{"compound": "Fe5Ni2", "space_group": "C2/m", "method": "r2SCAN meta-GGA", "largest atom-resolved magnetic moment [μ_B]": 2.94, "magnetic polarization J [T]": 2.24, "absolute spin polarisation at the Fermi level [%]": 66, "energetic preference for ferromagnetism over the lowest-lying alternative ordering [meV per magnetic atom]": 107}
{"compound": "SrPtAg", "space_group": "P21/c", "method": "r2SCAN meta-GGA", "unscreened free-carrier plasma energy ħω_p [eV]": 2.83, "minimum unscreened plasma energy over polarizations [eV]": 2.45, "lowest plasmon energy ħω_pl [eV]": 7.61, "fraction of incident sunlight absorbed by an opaque specimen [%]": 50, "visible light transmittance of a 10 nm film [%]": 38, "spectral width of the indefinite-permittivity range [eV]": 0.00}